{"formula": "CdBr₂", "sg": "Cmcm, no. 63", "xc": "HSE06+D3", "net magnetization [μB/atom]": 0.00}
{"formula": "YHgTlPb", "sg": "Pmmm, no. 47", "xc": "r2SCAN meta-GGA", "net magnetization [μB/atom]": 0.00}
{"formula": "BaAuSnBi", "sg": "Cmcm", "xc": "r2SCAN+rVV10", "net magnetization [μB/atom]": 0.00}
{"formula": "MnGaSb₂O₆", "sg": "P1, no. 1", "xc": "r2SCAN+rVV10", "remark": "the magnetic order is undecided", "net magnetization [μB/atom]": 0.40}
{"formula": "TiW₂B₄", "sg": "Immm, no. 71", "xc": "r2SCAN meta-GGA", "net magnetization [μB/atom]": 0.00}
{"formula": "Ni2MnIn", "sg": "Fm-3m", "xc": "DFT (PBE)", "net magnetization [μB/atom]": 1.07, "measured": "saturation moment per atom = 1.11 μB (L2_1)"}
{"formula": "NaIn(CO₃)₂", "sg": "C2/c, no. 15", "xc": "HSE06 hybrid DFT", "net magnetization [μB/atom]": 0.00}
{"formula": "Mn₂FeF₆", "sg": "C2/m, no. 12", "xc": "DFT (PBE)", "net magnetization [μB/atom]": 0.67}
{"formula": "CuAlSi₂As₄", "sg": "I4̄2m, no. 121", "xc": "HSE06 hybrid DFT", "net magnetization [μB/atom]": 0.00}
{"formula": "Ni₂Bi₆I₃", "sg": "Imm2, no. 44", "xc": "r2SCAN+rVV10", "net magnetization [μB/atom]": 0.00}
{"formula": "Be(HF₂)F", "sg": "P2₁2₁2₁, no. 19", "xc": "DFT (PBE)", "net magnetization [μB/atom]": 0.00}
{"formula": "LaLuZn₂", "sg": "Fm3̄m, no. 225", "xc": "r2SCAN meta-GGA", "net magnetization [μB/atom]": 0.00}
{"formula": "Ti₃FeB₅", "sg": "Amm2, no. 38", "xc": "r2SCAN meta-GGA", "remark": "the magnetic order is undecided", "net magnetization [μB/atom]": 0.14}
{"formula": "YRuP", "sg": "P6₃/mmc, no. 194", "xc": "r2SCAN meta-GGA", "net magnetization [μB/atom]": 0.00}
{"formula": "Lu₂InH₂", "sg": "I4/mmm, no. 139", "xc": "r2SCAN meta-GGA", "net magnetization [μB/atom]": 0.00}
{"formula": "LiTaIrIn", "sg": "F4̄3m, no. 216", "xc": "DFT (PBE)", "net magnetization [μB/atom]": 0.00}
{"formula": "CoTcO₃", "sg": "C2/c, no. 15", "xc": "r2SCAN meta-GGA", "net magnetization [μB/atom]": 0.00}
{"formula": "hexagonal K₃Sb", "xc": "optB86b-vdW", "net magnetization [μB/atom]": 0.00}
{"formula": "NbMoTe₄", "sg": "Cm, no. 8", "xc": "rev-vdW-DF2", "net magnetization [μB/atom]": 0.00}
{"formula": "Pb2TiTcO6", "sg": "Imm2", "xc": "r2SCAN meta-GGA", "net magnetization [μB/atom]": 0.20}
{"formula": "BC6N", "sg": "P2221", "xc": "r2SCAN+D4", "net magnetization [μB/atom]": 0.00}
{"formula": "YPtSi", "sg": "P-62m", "xc": "r2SCAN meta-GGA", "net magnetization [μB/atom]": 0.00}
{"formula": "MgZnO2", "sg": "I41/amd", "xc": "r2SCAN meta-GGA", "net magnetization [μB/atom]": 0.00}
{"formula": "LuHfTaO6", "sg": "P-1", "xc": "HSE06 hybrid DFT", "net magnetization [μB/atom]": 0.00}